{"compound": "ordered In0.8Al0.2Sb", "space_group": "I-4m2", "method": "AM05", "volume of the conventional unit cell (20 atoms) [Å³]": 676.5}
{"compound": "V5Ag", "space_group": "Cmmm", "method": "HSE06", "volume of the conventional unit cell (12 atoms) [Å³]": 165.0}
{"compound": "AgAuAl2O4", "space_group": "P-6m2", "method": "LDA", "volume of the conventional unit cell [Å³]": 85.78, "number of atoms in the cell": 8, "volume per atom [Å³]": 10.72}
{"compound": "BaPdTe2", "space_group": "Cmcm", "method": "r²SCAN+rVV10", "volume of the conventional unit cell (Z = 4) [Å³]": 538.4}
{"compound": "rorisite (CaClF)", "space_group": "P4/nmm", "method": "r²SCAN+rVV10", "volume of the conventional unit cell [Å³]": 100.9, "number of atoms in the cell": 6, "volume per atom [Å³]": 16.82}
{"compound": "RbScGeBr6", "space_group": "P312", "method": "PBEsol", "volume of the conventional unit cell [Å³]": 321.1, "number of atoms in the cell": 9}
{"compound": "LuAsO4", "space_group": "Cmcm", "method": "PBE", "volume of the conventional unit cell [Å³]": 349.7, "number of formula units Z": 4, "volume per atom [Å³]": 14.57}
{"compound": "ScTlS2", "space_group": "P63/mmc", "method": "optB88-vdW", "volume of the conventional unit cell [Å³]": 185.6, "number of atoms in the cell": 8, "volume per atom [Å³]": 23.20}
{"compound": "Sr2PI", "space_group": "R-3m", "method": "PBEsol", "volume of the conventional unit cell (hexagonal axes, Z = 3) [Å³]": 399.9}
{"compound": "Au4Ag2Cd3", "space_group": "C2/m", "method": "PBEsol", "volume of the conventional unit cell (Z = 2) [Å³]": 324.0, "volume per atom [Å³]": 18.00}
{"compound": "K2V3O8 fresnoite", "method": "r²SCAN", "volume of the conventional unit cell [Å³]": 414.4, "number of formula units Z": 2, "volume per atom [Å³]": 15.94}
{"compound": "ordered Mg0.75Hg0.25Te", "space_group": "P-43m", "method": "PBEsol", "volume of the conventional unit cell [Å³]": 269.0, "number of atoms in the cell": 8}
{"compound": "Fe8Co2GaSn", "space_group": "I4/mmm", "method": "PET-OMat-S (machine-learned potential)", "volume of the conventional unit cell (Z = 2) [Å³]": 295.1, "volume per atom [Å³]": 12.30}
{"compound": "Ba3In4Bi4", "space_group": "Immm", "method": "r²SCANh", "volume of the conventional unit cell (22 atoms) [Å³]": 787.8}
{"compound": "SrPt2Si", "space_group": "P6222", "method": "r²SCAN", "volume of the conventional unit cell [Å³]": 243.2, "number of atoms in the cell": 12}
{"compound": "NaRuAlH6", "space_group": "F-43m", "method": "r²SCAN", "volume of the conventional unit cell [Å³]": 275.4, "number of atoms in the cell": 36, "volume per atom [Å³]": 7.650}